Computed values

## C15 CaPt2 (space group Fd-3m)
r2SCAN meta-GGA results
logarithmic average phonon frequency ω_log in r2SCAN: 11.2 meV
clean-limit London penetration depth: 49 nm
clean-limit coherence length (r2SCAN): 562 nm
electron–phonon coupling constant times mean square phonon energy in r2SCAN: 78 meV²

## Pb₂Rh (space group I4/mcm)
r2SCAN meta-GGA results
logarithmic average phonon frequency ω_log in r2SCAN: 8.4 meV
λL (clean limit, r2SCAN): 55 nm
clean-limit coherence length (r2SCAN): 438 nm
spread of SC gap Δ(k) over the FS, r2SCAN: 38 %
electron–phonon coupling constant times mean square phonon energy in r2SCAN: 53 meV²